Rh9Ir2Pt (space group P4/mmm) / r2SCAN / stiffness matrix element C11: 468 GPa / stiffness matrix element C12: 213 GPa / stiffness matrix element C13: 212 GPa / stiffness matrix element C33: 466 GPa / stiffness matrix element C44: 195 GPa / stiffness matrix element C66: 201 GPa
Rh2MnSe6 (space group C2/m) / PBEsol / density of states N(E) averaged over approximately E_F ± 0.2 eV: 0.428 states/eV per atom / spin polarization around the Fermi energy: -38.07 % / highest spin moment of any atom: 1.787 Bohr magnetons
LiAsF6·H2O (space group Imma) / r2SCAN / average electron effective mass: 1.00 m_e
orthorhombic MgGeN2 (space group Pna21), Ta_Ge defect, 1 out of 8 / r2SCAN+rVV10 / net spin magnetic moment per cell: 0.926 Bohr magnetons / highest spin moment of any atom: 0.531 Bohr magnetons
Ca4GeSb (space group C2/c) / r2SCAN / magnetization M: 0.05 Bohr magnetons per atom
BiMgRuO6 (space group P-31c) / r2SCAN / root mean square atomic displacement (Bi, ∥ c, 298 K): 0.092 angstrom / rms displacement of Bi perpendicular to c at 298 K: 0.063 angstrom / root mean square atomic displacement (Mg, ∥ c, 298 K): 0.084 angstrom / rms displacement of Mg perpendicular to c at 298 K: 0.085 angstrom / root mean square atomic displacement (Ru, ∥ c, 298 K): 0.071 angstrom / rms displacement of Ru perpendicular to c at 298 K: 0.059 angstrom
La3Mg4Ni4 (space group Immm) / r2SCAN / stiffness matrix element C11: 74.2 GPa / stiffness matrix element C12: 51.3 GPa / stiffness matrix element C13: 54.8 GPa / stiffness matrix element C22: 94.4 GPa / stiffness matrix element C23: 38.0 GPa / stiffness matrix element C33: 78.0 GPa
SnNi3Ge2 (space group P6/mmm) / r2SCAN+rVV10 / volume: 14.6 Å^3/atom
La2Co3Ru (space group Cm), 99Ru Mössbauer effect / r2SCAN / isomer shift (IS) at the Ru site relative to Ru metal: 0.03 mm/s / e²qQ for Ru: -0.47 mm/s / V_zz(Ru): -6.11 ×10²¹ V/m² / (V_xx − V_yy)/V_zz at the Ru site: 0.85
Y3CuSnS7 (space group P63) / r2SCAN / magnetization M: 0.00 Bohr magnetons per atom
Sc8As3Se4 (space group C2/m) / r2SCAN / mean Bader basin volume V_Bader of Sc: 13.4 Å³ / mean Bader basin volume V_Bader of As: 31.1 Å³ / mean Bader basin volume V_Bader of Se: 29.2 Å³
Sr4Pt2Ga3 (space group C2/m) / r2SCAN / theoretical electronic band gap: 0.00 eV
Si2BAs (space group I-42d), n-type carriers / HSE06 + SOC / Seebeck coefficient (1e+18 cm⁻³ doping, 600 K): -524 uV/K / Seebeck coefficient (1e+19 cm⁻³ doping, 600 K): -349 uV/K / Seebeck coefficient (1e+20 cm⁻³ doping, 600 K): -165 uV/K / Seebeck coefficient (1e+21 cm⁻³ doping, 600 K): -42 uV/K
non-crystalline O0.6La0.4, Cu_i defect, average over sites / HSE06 (remark: this method failed its lab check; a learned potential made the glass) / E(0/1-) - E_VBM: 3.62 eV / E_CBM - E(0/1-): 1.12 eV / E(1+/1-) - E_VBM: 3.85 eV / E_CBM - E(1+/1-): 0.89 eV
Cs2MgSn (space group Cmcm) / r2SCAN / band gap pressure coefficient: -80.1 meV/GPa / theoretical bandgap volume deformation potential α_V: 0.92 eV / theoretical derivative of the smallest direct gap with respect to ln V: 0.92 eV / bulk modulus B: 11.5 GPa
La2NiAl7Ge4 (space group P-421m) / r2SCAN / mean atoms-in-molecules (AIM) charge on La: 1.41 e / mean atoms-in-molecules (AIM) charge on Ni: -3.75 e / mean atoms-in-molecules (AIM) charge on Al: 1.33 e / mean atoms-in-molecules (AIM) charge on Ge: -2.10 e
Mn3Bi2Se2 (space group C2/m) / r2SCAN / spontaneous magnetization: 0.78 T / spin polarisation at the Fermi level: 75 %
P4/mmm MnAl(001) on Im-3m V(100) / r2SCAN+rVV10 / shortest interfacial contact distance: 2.28 angstrom
Ta2NbMn3 (space group P4/mmm) / r2SCAN / V_zz(Ta): 0.26 ×10²¹ V/m² / (V_xx − V_yy)/V_zz at the Ta site: 0.00 / Ta NQCC (absolute value): 20.0 MHz / highest ν_NQR(Ta): 4.30 MHz / V_zz(Nb): -0.25 ×10²¹ V/m² / (V_xx − V_yy)/V_zz at the Nb site: 0.00
CaIr2As2 (space group P3221) / r2SCAN / ρ_calc: 9.58 g/cm^3 / E_hull (compound itself excluded from the hull): 59 meV/atom / cohesive energy of the solid: 5.08 eV per atom
Rb3ReBr2F6 (space group C2/m) / r2SCAN / magnetic moment on the rhenium atom: 0.91 Bohr magnetons
LaTa3O9 (space group P21/m), p-type carriers / HSE06 + SOC / Seebeck coefficient (1e+18 cm⁻³ doping, 600 K): 817 uV/K / Seebeck coefficient (1e+19 cm⁻³ doping, 600 K): 619 uV/K / Seebeck coefficient (1e+20 cm⁻³ doping, 600 K): 421 uV/K / Seebeck coefficient (1e+21 cm⁻³ doping, 600 K): 225 uV/K
BaPb3O4 (space group I4mm), under uniaxial strain of -0.75% in the [100] direction / HSE06 / theoretical E_g^dir: 3.260 eV
Zr8Pb5C6 (space group R3m) / r2SCAN / volume: 18.4 Å^3/atom